First-principles data

| formula | space group | case | functional | remark | result |
|---|---|---|---|---|---|
| Cs3TaS4 | I-43m | - | HSE06 | - | calculated E_g (direct) 3.68 eV |
| PtZrSSe3 | - | sheet, +1.5% biaxial strain in its plane | HSE06@PBE | doubtful | electron affinity (EA) 4.6 eV |